formula & symmetry & theory & result & measured \\
\hline
C$_{7}$H$_{10}$I$_{2}$N$_{2}$OSe & P-1, #2 & r²SCAN+rVV10 shifted to the HSE06 gap & refractive index at 589 nm in a direction 21° from the b axis 1.67; refractive index (589 nm, 47° from c) 2.00; refractive index at 589 nm for light polarized at 35° to a 2.80 & - \\
strontium metaphosphate (SrP$_{2}$O$_{6}$) & P2$_{1}$, #4 & r²SCAN shifted to the HSE06 gap & refractive index at 589 nm for light polarized at 21° to a 1.58; refractive index (589 nm, 21° from c) 1.58; refractive index n$_{b}$ at 589 nm 1.59 & SrP2O6 (amorphous): refractive index 1.5614 (at 546 nm) \\